orthorhombic Ru<sub>6</sub>ZnSi<sub>5</sub>(011) surface in Immm (terminated by a half layer of Zn, with Ru beneath) was studied in r²SCAN, where its mean tensile surface stress (τ<sub>11</sub> + τ<sub>22</sub>)/2 equals 2.4 N/m. Within r²SCAN, cubic GdMg<sub>3</sub>(111) surface in Fm-3m (terminated by a half layer of Mg, with Mg and Gd beneath) is found to have a mean tensile surface stress (τ<sub>11</sub> + τ<sub>22</sub>)/2 of 0.5 N/m. orthorhombic LaRu<sub>2</sub>RhB<sub>2</sub>(110) surface in Cmmm (terminated by a half layer of LaRu, with B beneath) was studied in r²SCAN, where its mean tensile surface stress (τ<sub>11</sub> + τ<sub>22</sub>)/2 equals 2.0 N/m. Within r²SCAN, tetragonal Ni<sub>3</sub>Pt<sub>4</sub>Sn(101) surface in I4/mmm (terminated by a half layer of Sn, with Pt beneath) is found to have a mean tensile surface stress (τ<sub>11</sub> + τ<sub>22</sub>)/2 of 2.4 N/m. Within r²SCAN, ErB2C2(001) in P4/mbm (terminated by half a layer of Er, with B2C2 beneath) is found to have a mean tensile surface stress (τ<sub>11</sub> + τ<sub>22</sub>)/2 of 1.4 N/m. Within r²SCAN, orthorhombic Zr<sub>2</sub>Sn(001) surface in Pnma (Zr-terminated, with Sn beneath) is found to have a mean tensile surface stress (τ<sub>11</sub> + τ<sub>22</sub>)/2 of 1.4 N/m. hexagonal WRh<sub>3</sub>(10-11) surface in P6<sub>3</sub>/mmc (WRh-terminated, with 2 Rh beneath) was studied in r²SCAN, where its mean tensile surface stress (τ<sub>11</sub> + τ<sub>22</sub>)/2 equals 2.7 N/m. The (001) surface of Mg2Cd3Se5 in I-4m2 (ending in half a plane of Cd over Se, Mg, Se, Cd, Se and Cd) was studied in r2SCAN+rVV10, where its mean tensile surface stress (τ<sub>11</sub> + τ<sub>22</sub>)/2 equals -0.1 N/m.